Calculated properties

Task: estimate the r2SCAN meta-GGA result for Au3Co2Zr3 (P-62m, hexagonal).
Answer: ΔE_hull 22 meV/atom, cohesive energy per atom 5.08 eV/atom, DOS(EF) 0.55 per eV per atom, bare Sommerfeld coefficient 10.40 mJ/(mol K²), calculated density 11.79 g cm⁻³ and SOC-corrected formation energy -0.504 eV/atom

Q: What does r2SCAN+rVV10 give for Si-B-O-N glass (cation ratio Si:B = 80:20, N/(N+O) = 0.4) (remark: a learned potential made the glass)?
A: The vibrational entropy at 300 K is 1.38 k_B per atom and the zero-point energy per atom is 113 meV/atom.

Q: What does r2SCAN+rVV10 give for La2Y2CBi2 (I4/mmm)?
A: The ΔE_hull is 0.0 meV/atom, the cohesive energy per atom is 5.23 eV/atom, the DOS(EF) is 0.76 per eV per atom, the bare Sommerfeld coefficient is 12.60 mJ/(mol K²), the calculated density is 7.41 g cm⁻³ and the SOC-corrected formation energy is -0.935 eV/atom.

Q: What does DFT (PBEsol) give for BiInO4 (Cmmm, orthorhombic)?
A: The mean linear expansion coefficient α at room temperature is 3.833 ppm/°C, the macroscopic Grüneisen parameter at room temperature is 0.641, the Cp(300 K) is 120.42 J/(mol K) and the entropy (298.15 K) is 139.26 J/(mol K).

Task: estimate the r2SCAN meta-GGA result for AlLiB2O5 (C2/c, monoclinic).
Answer: S_vib at 50 K 7.2 J/(mol K), S_vib at 100 K 28.8 J/(mol K), S_vib at 200 K 77.4 J/(mol K), S_vib at 298 K 122.4 J/(mol K), S_vib at 600 K 233.1 J/(mol K) and S_vib at 1000 K 333.0 J/(mol K)

Q: What does r2SCAN meta-GGA give for Ga3AuPt4Y2 (P-4m2, tetragonal)?
A: The ΔE_hull is 63 meV/atom, the cohesive energy per atom is 5.25 eV/atom, the DOS(EF) is 0.39 per eV per atom, the bare Sommerfeld coefficient is 9.1 mJ/(mol K²), the calculated density is 12.16 g cm⁻³ and the SOC-corrected formation energy is -0.941 eV/atom.

Q: What does PBEsol+DMFT give for Ni5Co (P-62m, hexagonal) ((0001) biaxial strain, ε = +1%)?
A: The γel is 148.62 mJ/(mol K²).

Q: What does r2SCAN meta-GGA give for MnYLi2Se4 (P2/m, monoclinic)?
A: The ΔE_hull is 49 meV/atom, the cohesive energy per atom is 4.02 eV/atom, the DOS(EF) is 0.23 per eV per atom, the bare Sommerfeld coefficient is 4.32 mJ/(mol K²) and the calculated density is 4.65 g cm⁻³.

Task: estimate the r2SCAN meta-GGA result for SnSc3N2 (P63/mmc, hexagonal).
Answer: ΔE_hull 6 meV/atom, cohesive energy per atom 5.83 eV/atom, DOS(EF) 0.21 per eV per atom, bare Sommerfeld coefficient 3.00 mJ/(mol K²), calculated density 5.20 g cm⁻³ and SOC-corrected formation energy -1.679 eV/atom

Q: What does r2SCAN meta-GGA give for Ga5Pd4Ca2 (Fmmm, orthorhombic)?
A: The ΔE_hull is 62 meV/atom, the cohesive energy per atom is 3.84 eV/atom, the DOS(EF) is 0.42 per eV per atom, the bare Sommerfeld coefficient is 10.9 mJ/(mol K²) and the calculated density is 6.96 g cm⁻³.

Task: estimate the r2SCAN+rVV10 result for CoNiS4 (C2/m, monoclinic).
Answer: ΔE_hull 100 meV/atom, cohesive energy per atom 4.08 eV/atom, DOS(EF) 0.26 per eV per atom, bare Sommerfeld coefficient 3.72 mJ/(mol K²) and calculated density 4.49 g cm⁻³

Task: estimate the PBEsol+DMFT result for CuRuNbHf (Pmmm, orthorhombic).
Answer: γel 6.732 mJ/(mol K²)

Q: What does r2SCAN meta-GGA give for Fe3U2Si5 (Ibam, orthorhombic)?
A: The ΔE_hull is 8 meV/atom, the cohesive energy per atom is 5.25 eV/atom, the DOS(EF) is 0.58 per eV per atom, the bare Sommerfeld coefficient is 13.7 mJ/(mol K²), the calculated density is 8.67 g cm⁻³ and the SOC-corrected formation energy is -0.438 eV/atom.

Q: What does r2SCAN meta-GGA give for HfScAs2 (I41/amd, tetragonal)?
A: The ΔE_hull is 14 meV/atom, the cohesive energy per atom is 5.40 eV/atom, the DOS(EF) is 0.38 per eV per atom, the bare Sommerfeld coefficient is 3.56 mJ/(mol K²), the calculated density is 7.76 g cm⁻³ and the SOC-corrected formation energy is -1.369 eV/atom.

Task: estimate the PBEsol+DMFT result for LaLuCu2O5 (Cm).
Answer: γel 12.357 mJ/(mol K²)

Task: estimate the r2SCAN meta-GGA result for FeMn4Ge (Cmmm, orthorhombic).
Answer: ΔE_hull 26 meV/atom, cohesive energy per atom 3.66 eV/atom, DOS(EF) 0.57 per eV per atom, bare Sommerfeld coefficient 8.10 mJ/(mol K²) and calculated density 7.22 g cm⁻³

Task: estimate the PBEsol+DMFT result for MoHfS2Te2 (P-6m2, hexagonal).
Answer: γel 6.864 mJ/(mol K²)

Q: What does r2SCAN meta-GGA give for ZnMgCa3 (Pm-3m, cubic)?
A: The ΔE_hull is 78 meV/atom, the cohesive energy per atom is 1.95 eV/atom, the DOS(EF) is 0.86 per eV per atom, the bare Sommerfeld coefficient is 10.10 mJ/(mol K²) and the calculated density is 2.27 g cm⁻³.

Task: estimate the r2SCAN meta-GGA result for Ga3Li4Si3O12Cl (P-43n, cubic).
Answer: S_vib at 50 K 23 J/(mol K), S_vib at 100 K 90 J/(mol K), S_vib at 200 K 244 J/(mol K), S_vib at 298 K 382 J/(mol K), S_vib at 600 K 702 J/(mol K) and S_vib at 1000 K 973 J/(mol K)

Task: estimate the r2SCAN meta-GGA result for YTiRu2 (P4/mmm).
Answer: ΔE_hull 74 meV/atom, cohesive energy per atom 5.86 eV/atom, DOS(EF) 0.40 per eV per atom, bare Sommerfeld coefficient 3.80 mJ/(mol K²) and calculated density 8.35 g cm⁻³

Q: What does r2SCAN meta-GGA give for Ru4HfSc3 (R-3m, rhombohedral)?
A: The ΔE_hull is 0.0 meV/atom, the cohesive energy per atom is 6.12 eV/atom, the DOS(EF) is 0.62 per eV per atom, the bare Sommerfeld coefficient is 11.76 mJ/(mol K²), the calculated density is 9.09 g cm⁻³ and the SOC-corrected formation energy is -0.666 eV/atom.

Q: What does PBEsol+DMFT give for Ti2Zr2C3 (C2/m, monoclinic)?
A: The γel is 7.301 mJ/(mol K²).

Q: What does r2SCAN meta-GGA give for VSbO5 (C2/c, monoclinic)?
A: The heat capacity at 50 K and constant volume is 18.9 J/(mol K), the heat capacity at 100 K and constant volume is 51.1 J/(mol K), the heat capacity at 200 K and constant volume is 98.0 J/(mol K), the heat capacity at 298 K and constant volume is 124.6 J/(mol K), the heat capacity at 600 K and constant volume is 156.8 J/(mol K) and the heat capacity at 1000 K and constant volume is 167.3 J/(mol K).

Task: estimate the r2SCAN+rVV10 result for IrLa6Se3S2 (C2/m, monoclinic).
Answer: ΔE_hull 7 meV/atom, cohesive energy per atom 6.02 eV/atom, DOS(EF) 0.52 per eV per atom, bare Sommerfeld coefficient 14.8 mJ/(mol K²), calculated density 6.77 g cm⁻³ and SOC-corrected formation energy -2.080 eV/atom